Computed values

Formula, Space group, Case, Method, Remark, Result
AuO2F6, P-1, at 3 GPa, SCAN+rVV10, -, net magnetization 0.11 μB per atom
O7Si2Sr3 (010), P2_1/c, -, r2SCAN meta-GGA, about 1.7 eV more on a face of like energy, surface semilocal ionization energy 4.89 eV; surface electron affinity (semilocal DFT) 0.12 eV
clinohedrite (CaH2O5SiZn), -, "neutral Si monovacancy, 40-atom supercell", r2SCAN50, -, computed widest band gap in the vicinity of the Fermi level 5.505 eV; computed E_gap (HOMO-LUMO) 5.505 eV; total spin magnetic moment of the cell 2 μB; largest single-site spin moment (m_max) 0.843 μB
stannite Cu2GeHgS4, I-42m, "neutral Ge monovacancy, μ_Ge at the Ge-rich limit", r2SCAN meta-GGA, -, defect formation energy (no ionic relaxation) 3.86 eV
C6H24F2N12O10P2, P1, -, r2SCAN+rVV10, -, mean Bader basin volume V_Bader of C 4.0 Å³; mean Bader basin volume V_Bader of H 2.5 Å³; mean Bader basin volume V_Bader of P 3.0 Å³; mean Bader basin volume V_Bader of O 17.4 Å³; mean Bader basin volume V_Bader of N 15.4 Å³; mean Bader basin volume V_Bader of F 16.8 Å³
BCu2Se3, Cmc2_1, -, r2SCAN meta-GGA, -, mean Bader charge on copper atoms 0.46 e; mean Bader charge on boron atoms 0.77 e; mean Bader charge on selenium atoms -0.56 e
ordered In0.375Ga0.625P, Pmm2, "neutral In monovacancy (site 2 of 2), 32-atom supercell", DFT (PBEsol), -, average outward relaxation of the first-neighbor shell around the defect -0.278 Å; maximum host-atom displacement 0.461 Å
Au11LaPd, C2/m, -, r2SCAN meta-GGA, -, density of states at the Fermi level with spin-orbit coupling 0.29 per eV per atom
trigonal Ti6O (10-10) grown on orthorhombic AlGaN2 (010) [wurtzite (10-10)], -, -, r2SCAN+rVV10, -, closest atomic contact across the interface 1.92 Å; interfacial dipole energy -0.72 eV
Ag2SeO3, P21/c, "Ag vacancy, site 4e at 0.22 0.75 0.1, in equilibrium with the phases into which the crystal would decompose", r2SCAN with HSE06 band edges, further charges may be stable, E_form (EF at midgap) 0.19 eV
α-Al2O3, R-3c, La–Zr defect pair (La_{Al}–Zr_{Al}), HSE06 hybrid DFT, some electrons of La_Al–Zr_Al(-2) may be the host's own, "complex binding energy (La_{Al} (q = 0) + Zr_{Al} (q = -1) + e⁻ ⇌ (La_{Al}–Zr_{Al}) (q = -2), energy cost of separating the pair) 0.88 eV"
C2/c Y2MoO6(010) on P-3m1 MgI2(0001), -, -, r2SCAN+rVV10, -, work of separation W_sep 0.25 J/m²; closest atomic contact across the interface 3.24 Å; interfacial dipole energy 0.31 eV